ScTiMo₂C₄ [Pnnm, No. 58] by r2SCAN meta-GGA → net moment 0.00 μB/atom
rock-salt neodymium monoselenide by DFT (PBE) (remark: 4f moments left out) → net moment 0.00 μB/atom
silver carbonate [P2₁/m, No. 11] by HSE06 hybrid DFT → net moment 0.00 μB/atom
Sr2CuWO6 [I4/m] by r2SCAN+U → net moment 0.00 μB/atom
Rb₂Hg₃Te₄ [Ibam, No. 72] by r2SCAN+rVV10 → net moment 0.00 μB/atom
Li₂NiSn [F4̄3m, No. 216] by r2SCAN meta-GGA → net moment 0.00 μB/atom
Cu₄S₅ [P6₃/mmc, No. 194] by DFT (PBE) → net moment 0.00 μB/atom
IrAsTe [Pmn21] by r2SCAN meta-GGA → net moment 0.00 μB/atom
Ac₂MnSiO₆ [Fm3̄m, No. 225] by r2SCAN meta-GGA → net moment 0.00 μB/atom
lithium molybdate [Pmn2₁, No. 31] by r2SCAN+rVV10 → net moment 0.00 μB/atom
K2Ga2As2O7 [Imm2] by r2SCAN meta-GGA → net moment 0.00 μB/atom
dibarium silicide [Pnma, No. 62] by r2SCAN+rVV10 → net moment 0.00 μB/atom
GdLu2Co6 [P-1] by r2SCAN meta-GGA → net moment 0.01 μB/atom
PuCo₂Si₂ [I4/mmm, No. 139] by r2SCAN meta-GGA → net moment 0.00 μB/atom
LaPt2Al3 [C2/m] by DFT-LDA → net moment 0.00 μB/atom
Na₂MnFeO₄ [P2/c, No. 13] by r2SCAN meta-GGA (remark: the magnetic order is undecided) → net moment 0.00 μB/atom
Zr₄CN₃ [Pm3̄m, No. 221] by r2SCAN meta-GGA → net moment 0.00 μB/atom
CaTa₂N₄ [Pnma, No. 62] by r2SCAN meta-GGA → net moment 0.00 μB/atom
Rb₂CuAuBr₆ [I4/mmm, No. 139] by r2SCAN+rVV10 → net moment 0.00 μB/atom
KPt₂AlO₆ [C2/m, No. 12] by r2SCAN+rVV10 → net moment 0.00 μB/atom
NiGeSe [P2₁3, No. 198] by r2SCAN meta-GGA → net moment 0.00 μB/atom
K2MnCl2F4 [I4/mmm] by r2SCAN+U (remark: the magnetic order is undecided) → net moment 0.33 μB/atom
orthorhombic lanthanum scandate [Pnma, No. 62] by r2SCANh → net moment 0.00 μB/atom
LiBa₄AsSe₃ [P3m1, No. 156] by r2SCAN meta-GGA → net moment 0.00 μB/atom
Ba₃Ni₂O₄(PO₄)₂ [P3̄m1, No. 164] by r2SCAN+U (remark: the magnetic order is undecided) → net moment 0.02 μB/atom
LiCaPdH₃ [P6₃/mmc, No. 194] by r2SCAN meta-GGA → net moment 0.00 μB/atom
rubidium acetylide [P6̄2m, No. 189] by r2SCAN+rVV10 → net moment 0.00 μB/atom
Lu₃NiC₄ [Immm, No. 71] by r2SCAN meta-GGA → net moment 0.00 μB/atom
Li₃CuGeS₄ [P4̄2m, No. 111] by rev-vdW-DF2 → net moment 0.00 μB/atom
BeThN₂ [R3̄m, No. 166] by r2SCAN meta-GGA → net moment 0.00 μB/atom
vacancy-ordered double perovskite Rb2PtBr6 [Fm-3m] by r2SCAN+rVV10 → net moment 0.00 μB/atom
chalcostibite CuSbS2 [Pnma] by r2SCANh → net moment 0.00 μB/atom